| Crystal | Symmetry | Method | Unit-cell volume [Å³] | Number of formula units Z |
|---|---|---|---|---|
| Li4LaGe2 | P42/mnm, #136 | r²SCAN | 272.6 | 2 |